DFT results

tetragonal AlNiScN (P4/nmm), (101) facet, film thickness 9.4 Å by DFT (PBEsol) -> calculated bandgap energy 0.00 eV
tetragonal Co2NiSi3 (P4/mmm) by WC -> N(E) within ~0.2 eV of E_F 0.683 states/eV per atom
tetragonal Zn4Ni8Ca (I4/mmm), (100) facet by r2SCAN meta-GGA (remark: on the Zn side of (100), next to Ni) -> ΔE‡_diss(N2*, r²SCAN) 1.41 eV, N2 dissociation TS energy (r2SCAN) 0.83 eV, dissociative chemisorption energy of N2 with fragments on neighbouring sites at the r²SCAN level -0.69 eV
YBiCoO4(O2) (P-1) by r2SCAN+U+rVV10 -> largest atomic magnetic moment 1.12 μ_B, saturation magnetization 0.05 T, energy of the lowest non-ferromagnetic order relative to the ferromagnetic state -20 meV per magnetic atom
monoclinic MoNbSe4 (Pm) by GFN1-xTB (tight binding) -> B_0 58 GPa
rhombohedral Bi (R-3m), Mg in dilute solid solution by r2SCAN+rVV10 (remark: it replaces Bi) -> heat of solution with respect to the pure elemental solute 0.40 eV, E_sol at the solubility limit 0.91 eV, solute-induced volume change -12.9 Å³ per solute atom
rhombohedral Pt2SiGe2 (R3m) by r2SCAN meta-GGA -> formation energy from the elements 0.06 eV/atom
Ti4FeRu3 (Pmmm) by r2SCAN meta-GGA -> bulk resistivity times mean free path along the axis where the product is largest 30.9 ×10⁻¹⁶ Ω m²
tetragonal PtCs2Cl4 (P4/mmm) by r2SCAN+rVV10 -> effective mass of conduction electrons within the a–b plane 0.79 mₑ, c-axis electron effective mass 21 mₑ
Ca2MgBi2 (Cmc21) by r2SCAN+rVV10 -> magnetization M 0.00 Bohr magnetons per atom
cubic Y2BaO4 (Fd-3m), at a temperature of 300 K by r2SCAN meta-GGA -> phonon frequency below which 50% of the heat is carried for a grain size of 100 nm 72 cm-1, phonon frequency below which 90% of the heat is carried for a grain size of 100 nm 173 cm-1
orthorhombic RhNbP2 (Pnma) by r2SCAN meta-GGA -> bare Drude plasma energy 3.44 eV, lowest of the three principal unscreened plasma energies 2.73 eV, lowest-energy plasmon 21.19 eV, solar absorptance at zero transmittance 48 %, visible transmittance T_vis at a film thickness of 10 nm 26 %, spectral width of the hyperbolic regime 0.00 eV